Simulation summary

- orthorhombic SrSn₃Ti₄O₁₂ (Amm2, #38): MACE-MPA-0+D3(BJ) (machine-learned potential) conventional cell volume 553.1 Å³, number of atoms in the cell 40
- TlFe3S3 (P-3): r2SCAN+rVV10 unit-cell volume 268.9 Å³, number of formula units Z 2
- cubic CuHf (Pm3̄m, #221): PET-OMat-S (machine-learned potential) cell volume V 33.81 Å³, number of formula units Z 1, volume per atom 16.91 Å³
- orthorhombic RbKAuAs (Amm2, #38): OFR2 unit cell volume 482.7 Å³, number of formula units Z 4
- monoclinic Ga₂Al₂SbAs₃ (Cm, #8): GFN1-xTB (tight binding) volume of the conventional unit cell 381.8 Å³, number of formula units Z 2
- InB2AlN4 (P-4m2): r2SCAN meta-GGA unit cell volume (8 atoms) 72.17 Å³, volume per atom 9.021 Å³
- trigonal Fe₅Si (P3̄m1, #164): PET-OMat-S (machine-learned potential) cell volume V (Z = 1) 66.83 Å³
- Sn2Cu (Fm-3m): DFT (PBE) volume of the conventional unit cell 276.7 Å³, number of formula units Z 4, volume per atom 23.06 Å³